compound & space group & theory & result \\
\hline
Sr$_2$Bi$_2$O$_5$ & Pnma, orthorhombic & DFT (r2SCAN) & volume of the conventional unit cell 681.8 Å³; number of atoms in the cell 36 \\
Nb2V3Pt & Cmmm & DFT (r2SCAN) & volume of the conventional unit cell (Z = 2) 180.7 Å³ \\